Computed values

* I-42d MgGeAs2(110) on I-42d AgGaSe2(110), fit 3: r²SCAN+rVV10 with dielectric-dependent hybrid r²SCAN band edges (remark: this method missed its lab check) ΔEv (MgGeAs2 relative to AgGaSe2) 0.41 eV, ΔEc (MgGeAs2 relative to AgGaSe2) 0.49 eV
* R-3 MnTiO3(01-12) on Pbam Ca2SnO4(010): r²SCAN+rVV10 with HSE06 band edges ΔEv (MnTiO3 relative to Ca2SnO4) 1.42 eV, ΔEc (MnTiO3 relative to Ca2SnO4) 0.305 eV